[r2SCAN+rVV10] K2Se3 (potassium triselenide) [Cmc2_1, no. 36]: P_s = 41.9 μC/cm2, upper limit of the energy barrier to polarisation reversal = 77.3 meV per atom, potential-well depth of the polar phase (upper limit) = 77.3 meV per atom, excess energy of the non-polar reference phase over the polar crystal = 77.3 meV per atom
[r2SCAN+rVV10] WSeS (tungsten sulfoselenide) [P-6m2, no. 187]: P_s = 0.0 μC/cm2
[r2SCAN+rVV10] rubidium tin telluride Rb2SnTe5 [I4/mcm, no. 140]: P_s = 0.0 μC/cm2
[DFT-r2SCAN] Li3AsO4 [Pmn21]: P_s = 91.9 μC/cm2, upper limit of the energy barrier to polarisation reversal = 128 meV per atom, potential-well depth of the polar phase (upper limit) = 128 meV per atom, upper bound on the ideal switching field = 46.7 MV/cm, excess energy of the non-polar reference phase over the polar crystal = 128 meV per atom
[DFT-r2SCAN] Ca10V6O25 [P-6]: P_s = 0.0 μC/cm2